* GST124 (0001) grown on scandium chloride (0001): r²SCAN+rVV10 interfacial work of separation 0.19 J/m², shortest interatomic distance across the interface 3.66 Å, interfacial dipole energy -0.03 eV